| Crystal | Space group | Theory | Formation energy from the elements [eV atom⁻¹] |
|---|---|---|---|
| Li₄CoSn₂S₇ | C2, no. 5 | DFT-r2SCAN | -0.99 |
| Mn₃Sn₂Se₂ | R3̄m, no. 166 | SevenNet-l3i5 (machine-learned potential) | -0.28 |